## Ta2SmLaO8 (C2)
r²SCAN results
remark: with a line 81% as strong at 319 cm⁻¹
position of the strongest Raman peak between 120 and 400 cm⁻¹: 339 cm-1